Calculated properties

GaBP$_{2}$ (space group P-4m2); PBE+D3 (remark: doubtful: it includes the strain energy of another functional's geometry); mixing energy relative to BP and GaP in the F-43m structure 232.5 meV/atom
GaB$_{3}$P$_{4}$ (space group P-43m); SCAN (remark: doubtful: it includes the strain energy of another functional's geometry); mixing energy relative to BP and GaP in the F-43m structure 224.8 meV/atom